First-principles data

Formula, Symmetry, Functional, Result
β-Sn, I41/amd, HSE, cell volume V (4 atoms) 109.4 Å³
Ag21Al2Sn, "Immm, No. 71", MACE-MPA-0 (machine-learned potential), cell volume V (48 atoms) 864.0 Å³
VNbO4, "Cmmm, No. 65", GGA-PBEsol, cell volume V 129.1 Å³; number of atoms in the cell 12
PdGa2S4, "C2/m, No. 12", rVV10, cell volume V 298.1 Å³; number of atoms in the cell 14; volume per atom 21.29 Å³
CrRhF6, "R-3, No. 148", GGA-PBE, "cell volume V (hexagonal axes, Z = 3) 296.2 Å³; volume per atom 12.34 Å³"
Ta3TiC4, "I4/mmm, No. 139", GGA-PBEsol, cell volume V (Z = 2) 171.2 Å³
GaSb, -, LDA, cell volume V 222.1 Å³; number of atoms in the cell 8
AgAsSe2, R-3m, r2SCAN+D3(BJ), cell volume V (hexagonal axes) 251.7 Å³; number of formula units Z 3